Simulation summary

Pb3Hf2TiO9 (space group P4/mmm) / r2SCAN / unit cell volume (Z = 1): 201.4 Å³
intermetallic LaAuSn (space group P6₃mc, #186) / r²SCAN+rVV10 / unit cell volume: 155.5 Å³ / number of formula units Z: 2